LaRuPbSi (space group P21/m), +2% uniaxial strain along [010], other dimensions held by PBEsol+DMFT → γel 3.884 mJ/(mol K²)
HfTiGe2 (space group P2/m) by PBEsol+DMFT → γel 5.072 mJ/(mol K²)
VWGe (space group P4/nmm) by PBEsol+DMFT → γel 10.305 mJ/(mol K²)
FeCo₂B (space group Pnma), under biaxial strain of +0.5% in the (100) plane by PBEsol+DMFT → γel 47.76 mJ/(mol K²)
Nb₆PdAu (space group Pm3̄) by PBEsol+DMFT → γel 36.720 mJ/(mol K²)
NbMo2S4 (space group C2/m) by PBEsol+DMFT → γel 6.888 mJ/(mol K²)
PdAgO₂ (space group P6₃/mmc) by PBEsol+DMFT → γel 22.384 mJ/(mol K²)
Ru₃Co₂Cu (space group P3m1) by PBEsol+DMFT → γel 50.712 mJ/(mol K²)
MoCS (space group Cmc21), (010) surface, 10.1 Å film by PBEsol+DMFT → γel 2.442 mJ/(mol K²)
MoCo₈ (space group I4/mmm) by PBEsol+DMFT → γel 71.766 mJ/(mol K²)
Y₄Co₄InGa (space group P4/m) by PBEsol+DMFT → γel 33.20 mJ/(mol K²)
Ti₆ZnSn (space group P4/mmm), under biaxial strain of -1.5% in the (001) plane by PBEsol+DMFT → γel 25.912 mJ/(mol K²)
Co₂NiAl (space group P4/mmm), at a pressure of 12 GPa by PBEsol+DMFT → γel 40.16 mJ/(mol K²)
Co₄ZrTaSi₄ (space group Cmmm) by PBEsol+DMFT → γel 12.08 mJ/(mol K²)
ScNiGa (space group P6̄2m) by PBEsol+DMFT → γel 6.819 mJ/(mol K²)
Zr2V2PtSe10 (space group P3m1), on the lattice of Zr2Sn2PtSe10 by PBEsol+DMFT → γel 134.77 mJ/(mol K²)